Computed values

ordered Hg$_{0.25}$Cd$_{0.75}$O (space group #31), at 300 K / DFT-r2SCAN / lattice thermal conductivity: 1.8 W/(m K) / isotopically pure lattice thermal conductivity: 1.8 W/(m K) / lattice thermal conductivity in 100 nm grains: 1.7 W/(m K) / lattice thermal diffusivity: 0.84 mm²/s / isochoric heat capacity: 2.16 MJ/(m³ K) / heat capacity weighted anharmonic linewidth percent of frequency: 3.4
film of cubic CdO (100) on trigonal GaPO$_{4}$ (10$\bar{1}$2) / r2SCAN+rVV10 / work of separation: 1.30 J/m² / shortest distance across: 1.85 Å / interface dipole: -3.82 eV
ordered Zr$_{1.5}$Ti$_{0.5}$ZnN (space group #6) / PET-OMat-S (machine-learned potential) / bulk modulus: 119 GPa
LaB3O6 (space group C2/c), B vacancy, site 4e at 0 0.78 0.25, in the growth that favours it most / r2SCAN with HSE06 band edges (remark: further charges may be stable) / formation energy with Fermi level at valence band top (charge +3): 2.18 eV / formation energy with Fermi level at valence band top (charge +2): 2.74 eV / formation energy with Fermi level at valence band top (charge +1): 3.40 eV / formation energy with Fermi level at valence band top (charge 0): 5.27 eV / formation energy with Fermi level at valence band top (charge -1): 6.74 eV / formation energy with Fermi level at valence band top (charge -2): 8.35 eV
Ce$_{3}$EuO$_{4}$Br$_{4}$ (space group #99) / r2SCAN+rVV10 / energy above hull: 0.0 meV/atom / cohesive energy: 5.89 eV/atom / density: 6.49 g/cm³
KErO$_{2}$ (space group #166), at 300 K / DFT-r2SCAN / median speed (heat carriers along the best direction): 2.4 km/s / median lifetime (heat carriers along the best direction): 9.1 ps
Ba2ScInO6 (space group Fm-3m) / DFT-r2SCAN / mean Bader charge (Ba): 1.60 e / mean Bader charge (Sc): 2.07 e / mean Bader charge (In): 1.97 e / mean Bader charge (O): -1.20 e
Pt5CuP (space group P4/mmm) / DFT-r2SCAN / bulk modulus: 235 GPa